First-principles data

Task: estimate the RPBE result for the (0 1 0) facet of kullerudite (NiSe2).
Answer: E_ads(C) from RPBE 3.54 eV

Q: What does RPBE give for the (0001) surface of Pt9Au5GeB2 in P31m (slab: large) (remark: relaxed again to a volume 9% larger than its try's)?
A: The E_ads(C) from RPBE is 3.68 eV, the DFT-RPBE CH3 adsorption energy is 1.01 eV and the DFT-RPBE adsorption energy of atomic carbon minus that of CH3 is 2.67 eV.

Q: What does RPBE give for orthorhombic Pd2Zn in Pnma?
A: The E_ads(C) from RPBE is 2.72 eV, the DFT-RPBE CH3 adsorption energy is 1.15 eV and the DFT-RPBE adsorption energy of atomic carbon minus that of CH3 is 1.57 eV.